Crystal; Symmetry; Theory; Hole mobility at 600 K (AMSET) [cm² V⁻¹ s⁻¹]; (S²σ)_max for hole doping (AMSET, T = 600 K) [μW/(cm K²)]; AMSET-predicted Seebeck coefficient α at nh = 10¹⁹ cm⁻³ and T = 600 K [uV/K]; p-type zT_max at 600 K for an assumed κ_lat; Hole mobility μh at 600 K along the second-highest-mobility axis (AMSET) [cm² V⁻¹ s⁻¹]; Polar optical phonon scattering rate of holes in the pure crystal at 600 K [per ps]
ZnAlSbTe; R3m; AMSET without the carriers' screening of phonons (r2SCAN's bands fitted to HSE06's, with spin-orbit coupling); 68; 18.3; 339; 0.66; 80; 52.1
Ca2Ni3O8; C2/m; AMSET without the carriers' screening of phonons (r2SCAN's bands fitted to HSE06's, with spin-orbit coupling); 2; 3.5; 529; 0.19; 3; 224.0